## Nb2HfN3 (Immm)
PBE results
volume of the conventional unit cell (Z = 2): 134.4 Å³

## SnAuAg (F-43m)
PET-MAD-S 1.6 (machine-learned potential) results
volume of the conventional unit cell (12 atoms): 266.8 Å³

## Ti2MoC (C2/m)
MACE-MPA-0 (machine-learned potential) results
unit cell volume: 106.1 Å³
number of atoms in the cell: 8
volume per atom: 13.27 Å³

## WLiSbO6 (P-42_1m)
r2SCAN results
cell volume (18 atoms): 200.0 Å³
volume per atom: 11.11 Å³

## ZrNiGeAs (P4/nmm)
r2SCAN results
volume of the conventional unit cell: 128.6 Å³
number of formula units Z: 2
volume per atom: 16.08 Å³

## NbTaMg4N6 (C2)
PET-OMat-S (machine-learned potential) results
unit cell volume: 301.3 Å³
number of formula units Z: 2

## RuNbB (P-62m)
r2SCAN results
cell volume: 110.2 Å³
number of atoms in the cell: 9

## Mn2CoNi (P4/mmm)
PBEsol results
unit cell volume (4 atoms): 46.10 Å³

## TiZrCa2O6 (P4/mmm)
MACE-MPA-0+D3(BJ) (machine-learned potential) results
unit cell volume: 129.3 Å³
number of atoms in the cell: 10

## Rb2CsScF6 (I4/m)
PET-MAD-S 1.6+D3(BJ) (machine-learned potential) results
unit-cell volume: 400.2 Å³
number of formula units Z: 2

## Ba2ZnTeO6 (Fm-3m)
r2SCAN results
volume of the conventional unit cell (Z = 4): 540.8 Å³

## AlGa4AsP4 (Imm2)
PBEsol results
volume of the unit cell: 413.0 Å³
number of formula units Z: 2

## NbVS6 (P-1)
r²SCAN+rVV10 results
unit-cell volume (Z = 2): 294.4 Å³

## Al2TeS4 (C2/m)
BEEF-vdW results
unit cell volume: 364.1 Å³
number of atoms in the cell: 14

## Y3SiN4Br (P-43m)
PBE results
cell volume V (Z = 1): 144.4 Å³

## YAsO2S (P3m1)
MACE-MPA-0+D3(BJ) (machine-learned potential) results
conventional cell volume (5 atoms): 75.81 Å³

## InCu4Sr (F-43m)
PBEsol results
conventional cell volume (Z = 4): 386.9 Å³

## In2BaTe3Se (C2)
r²SCAN+SOC results
volume of the conventional unit cell (Z = 2): 518.7 Å³

## CuBaO2I (Cmcm)
HSE06 results
cell volume V: 481.2 Å³
number of atoms in the cell: 20
volume per atom: 24.06 Å³

## higher manganese silicide Mn4Si7
TM results
remark: doubtful: the cell isn't fully relaxed
unit-cell volume (Z = 4): 506.3 Å³
volume per atom: 11.51 Å³

## Rb2HgF5 (P4/mmm)
LDA results
cell volume V: 146.4 Å³
number of atoms in the cell: 8

## NbCu2KSe4 (Ama2)
r²SCAN+rVV10 results
cell volume V: 808.6 Å³
number of atoms in the cell: 32
volume per atom: 25.27 Å³

## TaIrO4 (Imma)
r2SCAN results
volume of the unit cell (24 atoms): 266.2 Å³

## Li4V2OF7 (Cm)
r²SCAN+U results
unit cell volume: 293.7 Å³
number of atoms in the cell: 28
volume per atom: 10.49 Å³